Simulation summary

Heusler Ni$_2$TiGa by PBE → unit-cell volume (Z = 4) 204.8 Å³, volume per atom 12.80 Å³